Computed values

CaZnGa2Al (I-4m2) was studied in r2SCAN (remark: metallic, and in good metals electrons carry most of the heat), where its B/G equals 1.28, its longitudinal acoustic velocity equals 5.42 km s⁻¹, its vt equals 3.36 km s⁻¹, its average sound velocity equals 3.70 km s⁻¹, its Debye temp. equals 412 K and its κ_min equals 0.95 W/m-K.
LaMn3Si2 (C2/m) was studied in r2SCAN (remark: metallic, and in good metals electrons carry most of the heat), where its B/G equals 1.43, its longitudinal acoustic velocity equals 5.29 km s⁻¹, its vt equals 3.19 km s⁻¹, its average sound velocity equals 3.52 km s⁻¹, its Debye temp. equals 400 K and its κ_min equals 0.94 W/m-K.
Within r²SCAN+U, MnGaO3 (Cmcm) is found to have a B/G of 2.34, a longitudinal acoustic velocity of 7.30 km s⁻¹, a vt of 3.81 km s⁻¹, an average sound velocity of 4.26 km s⁻¹, a Debye temp. of 580 K and a κ_min of 1.7 W/m-K.
Ti5NiSb3 (P63/mcm) was studied in r2SCAN (remark: metallic, and in good metals electrons carry most of the heat), where its B/G equals 1.81, its longitudinal acoustic velocity equals 5.64 km s⁻¹, its vt equals 3.18 km s⁻¹, its average sound velocity equals 3.54 km s⁻¹, its Debye temp. equals 407 K and its κ_min equals 1.0 W/m-K.
CrFe3As4 (Pm) was studied in r2SCAN (remark: metallic, and in good metals electrons carry most of the heat), where its B/G equals 1.14, its longitudinal acoustic velocity equals 4.71 km s⁻¹, its vt equals 3.00 km s⁻¹, its average sound velocity equals 3.30 km s⁻¹, its Debye temp. equals 399 K and its κ_min equals 0.99 W/m-K.
Within r2SCAN, La2CoRuGe2 (P-4m2) (remark: metallic, and in good metals electrons carry most of the heat) is found to have a B/G of 1.77, a longitudinal acoustic velocity of 3.91 km s⁻¹, a vt of 2.22 km s⁻¹, an average sound velocity of 2.47 km s⁻¹, a Debye temp. of 265 K and a κ_min of 0.60 W/m-K.
Within r2SCAN, ErNi9In2 (P4/mbm) (remark: metallic, and in good metals electrons carry most of the heat) is found to have a B/G of 2.32, a longitudinal acoustic velocity of 5.10 km s⁻¹, a vt of 2.67 km s⁻¹, an average sound velocity of 2.99 km s⁻¹, a Debye temp. of 375 K and a κ_min of 1.0 W/m-K.
Ti4NbNi4P4 (I4/m) was studied in r2SCAN (remark: metallic, and in good metals electrons carry most of the heat), where its B/G equals 1.83, its longitudinal acoustic velocity equals 7.38 km s⁻¹, its vt equals 4.15 km s⁻¹, its average sound velocity equals 4.62 km s⁻¹, its Debye temp. equals 586 K and its κ_min equals 1.6 W/m-K.
Hf2Co2In (P4/mbm) was studied in r2SCAN (remark: metallic, and in good metals electrons carry most of the heat), where its B/G equals 1.89, its longitudinal acoustic velocity equals 4.41 km s⁻¹, its vt equals 2.46 km s⁻¹, its average sound velocity equals 2.74 km s⁻¹, its Debye temp. equals 317 K and its κ_min equals 0.79 W/m-K.
Within r2SCAN, Ca3CoC4 (C2/m) (remark: metallic, and in good metals electrons carry most of the heat) is found to have a B/G of 2.33, a longitudinal acoustic velocity of 6.17 km s⁻¹, a vt of 3.23 km s⁻¹, an average sound velocity of 3.61 km s⁻¹, a Debye temp. of 434 K and a κ_min of 1.1 W/m-K.
C13H8BrClFNO (P-1) was studied in r²SCAN+rVV10, where its B/G equals 2.33, its longitudinal acoustic velocity equals 3.14 km s⁻¹, its vt equals 1.64 km s⁻¹, its average sound velocity equals 1.84 km s⁻¹, its Debye temp. equals 244 K and its κ_min equals 0.71 W/m-K.
Mo2NiP (C2/m) was studied in r2SCAN (remark: metallic, and in good metals electrons carry most of the heat), where its B/G equals 2.64, its longitudinal acoustic velocity equals 6.66 km s⁻¹, its vt equals 3.34 km s⁻¹, its average sound velocity equals 3.75 km s⁻¹, its Debye temp. equals 474 K and its κ_min equals 1.3 W/m-K.
Within r2SCAN, Ca5V3O12Cl (P63/m) is found to have a B/G of 2.12, a longitudinal acoustic velocity of 6.10 km s⁻¹, a vt of 3.28 km s⁻¹, an average sound velocity of 3.67 km s⁻¹, a Debye temp. of 450 K and a κ_min of 1.2 W/m-K.
Within r2SCAN, TaPd2Cu2 (C2/m) (remark: metallic, and in good metals electrons carry most of the heat) is found to have a B/G of 2.80, a longitudinal acoustic velocity of 4.90 km s⁻¹, a vt of 2.41 km s⁻¹, an average sound velocity of 2.71 km s⁻¹, a Debye temp. of 334 K and a κ_min of 0.93 W/m-K.
Y2NiCoO6 (R-3) was studied in r²SCAN+U, where its B/G equals 3.38, its longitudinal acoustic velocity equals 6.43 km s⁻¹, its vt equals 2.96 km s⁻¹, its average sound velocity equals 3.33 km s⁻¹, its Debye temp. equals 452 K and its κ_min equals 1.4 W/m-K.
Within r2SCAN, TiIr5Al4 (P4/mmm) (remark: metallic, and in good metals electrons carry most of the heat) is found to have a B/G of 1.94, a longitudinal acoustic velocity of 5.59 km s⁻¹, a vt of 3.09 km s⁻¹, an average sound velocity of 3.45 km s⁻¹, a Debye temp. of 429 K and a κ_min of 1.1 W/m-K.
Within r²SCAN+rVV10, Ag2Ga2Te3S (C2) is found to have a B/G of 2.88, a longitudinal acoustic velocity of 3.53 km s⁻¹, a vt of 1.72 km s⁻¹, an average sound velocity of 1.93 km s⁻¹, a Debye temp. of 190 K and a κ_min of 0.42 W/m-K.
Within r2SCAN, TaV4Mn5 (P4/mmm) (remark: metallic, and in good metals electrons carry most of the heat) is found to have a B/G of 1.41, a longitudinal acoustic velocity of 5.07 km s⁻¹, a vt of 3.07 km s⁻¹, an average sound velocity of 3.39 km s⁻¹, a Debye temp. of 422 K and a κ_min of 1.1 W/m-K.
Mg2Pt4Cu2B (I4/mmm) was studied in r2SCAN (remark: metallic, and in good metals electrons carry most of the heat), where its B/G equals 3.48, its longitudinal acoustic velocity equals 4.33 km s⁻¹, its vt equals 1.97 km s⁻¹, its average sound velocity equals 2.23 km s⁻¹, its Debye temp. equals 276 K and its κ_min equals 0.80 W/m-K.
C7H4N2O2Se (P21) was studied in r²SCAN+rVV10, where its B/G equals 2.22, its longitudinal acoustic velocity equals 3.42 km s⁻¹, its vt equals 1.81 km s⁻¹, its average sound velocity equals 2.03 km s⁻¹, its Debye temp. equals 267 K and its κ_min equals 0.77 W/m-K.
Within r2SCAN, ScZrZnIn (Pmmm) (remark: metallic, and in good metals electrons carry most of the heat) is found to have a B/G of 1.76, a longitudinal acoustic velocity of 4.88 km s⁻¹, a vt of 2.77 km s⁻¹, an average sound velocity of 3.08 km s⁻¹, a Debye temp. of 336 K and a κ_min of 0.78 W/m-K.
K4SnTe2Se2 (Pnma) was studied in r²SCAN+rVV10, where its B/G equals 1.87, its longitudinal acoustic velocity equals 2.75 km s⁻¹, its vt equals 1.54 km s⁻¹, its average sound velocity equals 1.71 km s⁻¹, its Debye temp. equals 153 K and its κ_min equals 0.29 W/m-K.
Within r2SCAN, CrRh6Ir (P4/mmm) (remark: metallic, and in good metals electrons carry most of the heat) is found to have a B/G of 1.64, a longitudinal acoustic velocity of 6.10 km s⁻¹, a vt of 3.54 km s⁻¹, an average sound velocity of 3.93 km s⁻¹, a Debye temp. of 488 K and a κ_min of 1.3 W/m-K.
RbAuBr3 (C2/m) was studied in r²SCAN+rVV10, where its B/G equals 3.11, its longitudinal acoustic velocity equals 2.21 km s⁻¹, its vt equals 1.05 km s⁻¹, its average sound velocity equals 1.18 km s⁻¹, its Debye temp. equals 110 K and its κ_min equals 0.24 W/m-K.